Crystal; Functional; Remark; Result
LaZn5(0001)/Pb(111); r²SCAN+rVV10; -; "ideal work of separation (W_sep) 1.64 J m-2; shortest interatomic distance across the interface 2.80 Å; contact potential 1.12 eV"
ThO2(111)/CaCO3(0001); r²SCAN+rVV10; -; "ideal work of separation (W_sep) 0.57 J m-2; shortest interatomic distance across the interface 2.27 Å; interface dipole Δ 0.39 eV"
ThSe2(101)/CaH2(001); r²SCAN+rVV10; -; "ideal work of separation (W_sep) 0.55 J m-2; shortest interatomic distance across the interface 2.16 Å; interface dipole Δ 0.85 eV"
In2Ge2O7(010)/ScN(100); r²SCAN+rVV10; -; "ideal work of separation (W_sep) 1.68 J m-2; shortest interatomic distance across the interface 2.16 Å; interface dipole Δ 0.63 eV"
cubic ZrO2(111)/Te2O5(10-1); r²SCAN+rVV10; -; "ideal work of separation (W_sep) 1.27 J m-2; shortest interatomic distance across the interface 1.90 Å; interface dipole Δ -0.56 eV"
Sr2Nb5O9(001)/Ba2Nb5O9(001); r²SCAN+rVV10; -; "ideal work of separation (W_sep) 2.63 J m-2; shortest interatomic distance across the interface 2.07 Å; contact potential -1.76 eV"
TiRu(100)/CdTe(100); r²SCAN+rVV10; this method failed a lab check: work of separation; ideal work of separation (W_sep) 2.46 J m-2
Pd(110)/Sb2S3(100); r²SCAN+rVV10; this method failed a lab check: work of separation; ideal work of separation (W_sep) 2.26 J m-2
Ta2Te3(20-1)/Cu(100), lattice match 3; r²SCAN+rVV10; -; "ideal work of separation (W_sep) 1.14 J m-2; shortest interatomic distance across the interface 2.56 Å; contact potential 0.0831 eV"
RbSmO2(10-14)/Ta3N5(001); r²SCAN+rVV10; -; "ideal work of separation (W_sep) 1.58 J m-2; shortest interatomic distance across the interface 1.95 Å; interface dipole Δ -2.64 eV"
NdPt2(110)/ZrSi2(001); r²SCAN+rVV10; -; "ideal work of separation (W_sep) 3.07 J m-2; shortest interatomic distance across the interface 2.33 Å; contact potential -0.51 eV"
SiGe(110)/AlGaAs2(112) [zincblende (110)], lattice match 2; r²SCAN+rVV10; -; "ideal work of adhesion 2.31 J m-2; shortest interatomic distance across the interface 2.39 Å; interface dipole Δ 0.30 eV"